Simulation summary

Li2Te [Fd-3m] by r²SCAN => volume of the unit cell 1836 Å³, number of atoms in the cell 72, volume per atom 25.50 Å³
Os [P63/mmc] by BEEF-vdW => volume of the unit cell (2 atoms) 28.70 Å³
U3O8 [P-62m] by PBEsol => volume of the unit cell 163.3 Å³, number of atoms in the cell 11
Li4Ba2Cu5 [R-3m] by r²SCAN => volume of the unit cell (hexagonal axes, 33 atoms) 794.0 Å³